DFT results

PET-OMat-S (machine-learned potential) predicts that CaMg2CdO4 (Cmmm, no. 65) (biaxial ε∥ = -3%, (001) plane) has an E_strain of 18.02 meV per atom and a mean in-plane stress σ∥ (positive = tensile) of -8.249 GPa. rigid-ion Morse (force field) gives rock salt SrO (Fm-3m, no. 225) (biaxial ε∥ = -2.4%, (110) plane) an E_strain of 9.013 meV per atom and a mean in-plane stress σ∥ (positive = tensile) of -3.653 GPa. DFT (PBEsol) gives CaAgTeF (P4/nmm) (-1% uniaxial strain along [001]) an E_strain of 0.310 meV per atom and a uniaxial normal stress (compression negative) of -0.473 GPa. MACE-MPA-0 (machine-learned potential) gives Ru2NiCuAl2 (P4mm, no. 99) (under uniaxial strain of +1% in the [100] direction) an E_strain of 0.625 meV per atom and a uniaxial normal stress (compression negative) of 1.532 GPa.